Computed values

Mg_Ga in zincblende gallium(III) phosphide (in the growth regime where the defect forms most readily) was studied in r²SCAN with HSE06 band edges, where its formation energy at the VBM for charge state 0 equals 1.52 eV and its formation energy at the VBM for charge state -1 equals 1.57 eV.

F_Se in Zn2SrBaO2Se2 (#156) (Wyckoff 1a (0, 0, 0.7), at the chemical potential limit that most favors the defect) was studied in r²SCAN with HSE06 band edges (remark: further charges may be stable), where its formation energy at the VBM for charge state +1 equals -0.21 eV and its formation energy at the VBM for charge state -1 equals 4.60 eV.

Within r²SCAN with HSE06 band edges, V_Si in 8H-silicon carbide (Wyckoff 2b, x = 1/3, y = 2/3, z = 0.12, at the chemical potential limit most favourable to the defect) is found to have a formation energy at the VBM for charge state +2 of 3.08 eV, a formation energy at the VBM for charge state +1 of 4.56 eV, a formation energy at the VBM for charge state 0 of 6.98 eV, a formation energy at the VBM for charge state -1 of 8.37 eV, a formation energy at the VBM for charge state -2 of 10.96 eV and a formation energy at the VBM for charge state -3 of 13.93 eV.

Within r²SCAN with HSE06 band edges, N_Se in ullmannite-type IrSbSe (in the growth regime where the defect forms most readily) is found to have a formation energy at the VBM for charge state +3 of 3.38 eV, a formation energy at the VBM for charge state +2 of 3.62 eV, a formation energy at the VBM for charge state +1 of 3.62 eV, a formation energy at the VBM for charge state 0 of 4.03 eV and a formation energy at the VBM for charge state -1 of 4.72 eV.

Cl_O in ordered Mg0.75Zn0.25O (#8) (Wyckoff 2a (0.3, 0, 0.3), at the chemical potential limit that most favors the defect) was studied in r²SCAN with HSE06 band edges (remark: further charges may be stable), where its formation energy at the VBM for charge state +1 equals -1.94 eV and its formation energy at the VBM for charge state 0 equals 2.27 eV.

Ge_Sb in PtDySb (#216) (in the growth regime where the defect forms most readily) was studied in r²SCAN with HSE06 band edges, where its formation energy at the VBM for charge state 0 equals 0.49 eV and its formation energy at the VBM for charge state -1 equals 0.51 eV.

Within r²SCAN with HSE06 band edges, P_Si in GeSi2O6 (#15) (in the growth regime where the defect forms most readily) is found to have a formation energy at the VBM for charge state +1 of -3.33 eV, a formation energy at the VBM for charge state 0 of 1.86 eV and a formation energy at the VBM for charge state -1 of 6.77 eV.

Within r²SCAN with HSE06 band edges, Mg_Lu in Lu2Mo3O12 (lutetium molybdate) (#60) (in the growth regime where the defect forms most readily) is found to have a formation energy at the VBM for charge state +1 of 1.47 eV, a formation energy at the VBM for charge state 0 of 2.12 eV and a formation energy at the VBM for charge state -1 of 3.61 eV.